Computed values

compound	space group	method	result	lab value
ilmenite nickel(II) titanate (NiTiO3)	R$\bar{3}$, No. 148	r2SCAN+U	heat capacity at 50 K and constant volume 7.0 J/(mol K); heat capacity at 100 K and constant volume 30.5 J/(mol K); heat capacity at 200 K and constant volume 72.0 J/(mol K); heat capacity at 298 K and constant volume 93.5 J/(mol K); heat capacity at 600 K and constant volume 115.0 J/(mol K); heat capacity at 1000 K and constant volume 121.0 J/(mol K)	heat capacity 99.25 J/(mol K) (298 K)
AlInV$_2$O$_8$	C2/m, No. 12	r2SCAN	direction-averaged CLTE at 300 K 5.378 ppm/°C; mean Gruneisen parameter ⟨γ⟩ (300 K) 0.657; isobaric heat capacity at 300 K 211.4 J/(mol K); S_298.15 195.4 J/(mol K)	-